crystal; space group; theory; magnetic moment per atom [μB/atom]
Cu₂Pd₆Ni; Fmmm; r2SCAN; 0.23